Simulation summary

* Ba(SCN)Cl in P21/m, electrons: r2SCAN + SOC Seebeck coefficient at 300 K (doping 1e+18 per cm³) -608 μV/K, Seebeck coefficient at 300 K (doping 1e+19 per cm³) -410 μV/K, Seebeck coefficient at 300 K (doping 1e+20 per cm³) -223 μV/K, Seebeck coefficient at 300 K (doping 1e+21 per cm³) -79 μV/K
* ordered Mg₀.₇₅Zn₀.₂₅Se in P-43m, electrons as charge carriers: r2SCAN + SOC Seebeck coefficient at 300 K (doping 1e+18 per cm³) -289 μV/K, Seebeck coefficient at 300 K (doping 1e+19 per cm³) -117 μV/K, Seebeck coefficient at 300 K (doping 1e+20 per cm³) -31 μV/K
* Sr2Zr7O16 in R-3, holes: r2SCAN + SOC Seebeck coefficient at 300 K (doping 1e+18 per cm³) 657 μV/K, Seebeck coefficient at 300 K (doping 1e+19 per cm³) 459 μV/K, Seebeck coefficient at 300 K (doping 1e+20 per cm³) 261 μV/K, Seebeck coefficient at 300 K (doping 1e+21 per cm³) 76 μV/K
* Ag₂Si₂O₅ in Pbcn, electrons as charge carriers: HSE06 + SOC Seebeck coefficient at 300 K (doping 1e+18 per cm³) -432 μV/K, Seebeck coefficient at 300 K (doping 1e+19 per cm³) -239 μV/K, Seebeck coefficient at 300 K (doping 1e+20 per cm³) -83 μV/K, Seebeck coefficient at 300 K (doping 1e+21 per cm³) -21 μV/K
* ZrGeTe₃Se in Cmc2₁, electrons as charge carriers: r2SCAN + SOC (remark: The undoped crystal's own electrons and holes change the coefficient by 10 μV/K or more up to 10¹⁸ per cm³ at 600 K and up to 10¹⁹ at 900 K, and the second set's often at heavier doping and lower temperature too. Those values hang on the gap, and on giving electrons and holes the same relaxation time. r2SCAN usually makes a gap too narrow. HSE06 gives these bands a gap of 0.84 eV) Seebeck coefficient at 300 K (doping 1e+18 per cm³) -503 μV/K, Seebeck coefficient at 300 K (doping 1e+19 per cm³) -308 μV/K, Seebeck coefficient at 300 K (doping 1e+20 per cm³) -138 μV/K, Seebeck coefficient at 300 K (doping 1e+21 per cm³) -33 μV/K
* Pb₂OF₂ in P4₂/nmc, electrons as charge carriers: HSE06 + SOC Seebeck coefficient at 300 K (doping 1e+18 per cm³) -421 μV/K, Seebeck coefficient at 300 K (doping 1e+19 per cm³) -230 μV/K, Seebeck coefficient at 300 K (doping 1e+20 per cm³) -81 μV/K
* GeSb₂Se₄ in R-3m, electrons as charge carriers: r2SCAN + SOC (remark: The undoped crystal's own electrons and holes change the coefficient by 10 μV/K or more up to 10¹⁹ per cm³ at 600 K and up to 10¹⁹ at 900 K, and the second set's often at heavier doping and lower temperature too. Those values, of which some even have their sign reversed, hang on the gap, and on giving electrons and holes the same relaxation time. r2SCAN usually makes a gap too narrow. HSE06 gives these bands a gap of 0.30 eV) Seebeck coefficient at 300 K (doping 1e+18 per cm³) -279 μV/K, Seebeck coefficient at 300 K (doping 1e+19 per cm³) -130 μV/K, Seebeck coefficient at 300 K (doping 1e+20 per cm³) -59 μV/K
* Y₃BiO₆ in Cmc2₁, p-type conduction: HSE06 + SOC Seebeck coefficient at 300 K (doping 1e+18 per cm³) 534 μV/K, Seebeck coefficient at 300 K (doping 1e+19 per cm³) 338 μV/K, Seebeck coefficient at 300 K (doping 1e+20 per cm³) 158 μV/K, Seebeck coefficient at 300 K (doping 1e+21 per cm³) 48 μV/K
* BaSr₃Ti₄O₁₂ in I4mm, electrons as charge carriers: r2SCAN + SOC Seebeck coefficient at 300 K (doping 1e+18 per cm³) -519 μV/K, Seebeck coefficient at 300 K (doping 1e+19 per cm³) -323 μV/K, Seebeck coefficient at 300 K (doping 1e+20 per cm³) -149 μV/K, Seebeck coefficient at 300 K (doping 1e+21 per cm³) -56 μV/K
* NaOH·H₂O in Pbca, electrons as charge carriers: HSE06 + SOC Seebeck coefficient at 300 K (doping 1e+18 per cm³) -404 μV/K, Seebeck coefficient at 300 K (doping 1e+19 per cm³) -213 μV/K, Seebeck coefficient at 300 K (doping 1e+20 per cm³) -68 μV/K
* pyrargyrite Ag₃SbS₃ in R3c, electrons as charge carriers: HSE06 + SOC Seebeck coefficient at 300 K (doping 1e+18 per cm³) -488 μV/K, Seebeck coefficient at 300 K (doping 1e+19 per cm³) -294 μV/K, Seebeck coefficient at 300 K (doping 1e+20 per cm³) -130 μV/K, Seebeck coefficient at 300 K (doping 1e+21 per cm³) -39 μV/K
* CuGaSeS in Cc, electrons as charge carriers: HSE06 + SOC Seebeck coefficient at 300 K (doping 1e+18 per cm³) -257 μV/K, Seebeck coefficient at 300 K (doping 1e+19 per cm³) -97 μV/K, Seebeck coefficient at 300 K (doping 1e+20 per cm³) -26 μV/K